First-principles data

Crystal  Space group  Theory  Remark  Result
tetragonal Zn2MgMo  P4/mmm  WC  -  unit cell volume 61.35 Å³; number of atoms in the cell 4
trigonal Sn2Co4Cr3  P-3m1  PBEsol  not the ground state  unit cell volume 114.5 Å³; number of atoms in the cell 9; volume per atom 12.72 Å³
tetragonal Pt4FeMg3  P4/mmm  r2SCAN  -  unit cell volume 121.4 Å³; number of formula units Z 1
orthorhombic BiAg6Au2  Immm  PET-MAD-S 1.6 (machine-learned potential)  -  unit cell volume 340.9 Å³; number of atoms in the cell 18; volume per atom 18.94 Å³
tetragonal GaAg2ScS4  I-4  MS-B86bl  -  unit cell volume 373.9 Å³; number of atoms in the cell 16
orthorhombic Ru5Sc6  Immm  r2SCAN  -  unit cell volume (22 atoms) 389.2 Å³; volume per atom 17.69 Å³
tetragonal RuLiGe  I4/mmm  r2SCAN  -  unit cell volume (Z = 4) 189.2 Å³
hexagonal PbHf3B5  P-6m2  r2SCAN  -  unit cell volume 227.3 Å³; number of formula units Z 2
tetragonal SnAlCuSe4  I-4  r2SCAN  -  unit cell volume (14 atoms) 351.8 Å³; volume per atom 25.13 Å³
rhombohedral SnAlBa3F5  R-3m  r2SCAN  -  unit cell volume (hexagonal axes) 1355 Å³; number of atoms in the cell 60
Rb3SF  Pm-3m  PBEsol  -  unit cell volume (5 atoms) 146.1 Å³; volume per atom 29.23 Å³
trigonal Ti2TaSiC4  P3m1  LDA  -  unit cell volume (Z = 1) 98.67 Å³; volume per atom 12.33 Å³